DFT results

When AgCu<sub>7</sub>Ga<sub>8</sub>O<sub>16</sub>(011) surface [P1] is calculated with DFT (r2SCAN), the specific surface energy is 0.95 J/m^2. When Li<sub>2</sub>CaGe(110) surface [Fm-3m] (9.3 Å thick layer) is calculated with DFT (PBEsol), the specific surface energy is 0.78 J/m^2. We ran DFT (r2SCAN) on TmCuAs<sub>2</sub>(001) surface [P4/nmm] (outermost layer half a plane of As, subsurface Tm) and found that its specific surface energy is 1.04 J/m^2. When Hf<sub>5</sub>Ge<sub>3</sub>N(11-22) surface [P6<sub>3</sub>/mcm] is calculated with DFT (r2SCAN), the specific surface energy is 1.83 J/m^2.